Task: estimate the r2SCAN result for orthorhombic IrPS (Pmn2₁, orthorhombic).
Answer: volume of the unit cell 93.78 Å³ and number of formula units Z 2

Q: What does r2SCAN give for orthorhombic LaNiO₃ (Imma, orthorhombic)?
A: The conventional cell volume is 222.5 Å³ and the number of atoms in the cell is 20.

Q: What does SOGGA11 give for monoclinic NbIr (P2₁/m, monoclinic)?
A: The volume of the conventional unit cell (4 atoms) is 64.74 Å³.

Q: What does r2SCAN give for TiTcRhGe (F-43m)?
A: The unit cell volume is 224.5 Å³ and the number of formula units Z is 4.

Task: estimate the r2SCAN+rVV10 result for monoclinic PaSnSe₃ (P2₁/m, monoclinic).
Answer: unit cell volume 327.3 Å³ and number of formula units Z 2

Q: What does HSE06 give for monoclinic K₂MgZrSe₃S (Pm, monoclinic)?
A: The volume of the conventional unit cell (8 atoms) is 203.6 Å³ and the volume per atom is 25.45 Å³.

Q: What does HSE06 give for tetragonal La₂BeB₂O₇ (P4̄2₁m, tetragonal)?
A: The volume of the unit cell is 260.4 Å³ and the number of atoms in the cell is 24.

Task: estimate the r2SCAN result for tetragonal Ta₈SbSe (P4mm, tetragonal).
Answer: conventional cell volume (10 atoms) 193.0 Å³